Simulation summary

We ran DFT (r2SCAN) on Ta3C2H (space group #160) and found that its unit cell volume (hexagonal axes, Z = 3) is 197.1 Å³.

We ran rev-vdW-DF2 on AlSe (space group #166) and found that its unit cell volume (hexagonal axes, 12 atoms) is 302.4 Å³ and its volume per atom is 25.20 Å³.

When AlWHfC (space group #187) is calculated with PET-OMAD-S (machine-learned potential), the unit cell volume (Z = 2) is 115.1 Å³.

We ran r2SCAN-L on perovskite CaRbH3 and found that its unit cell volume is 90.02 Å³ and its number of formula units Z is 1.